Ca2TaNbN4 (P2/m) / r²SCAN / formation enthalpy -1.41 eV/atom
HfNbF6 (Fm-3m) / RPA@r2SCAN (remark: doubtful: a missing or small moment may come from starting with too little spin, or none) / formation enthalpy -3.05 eV/atom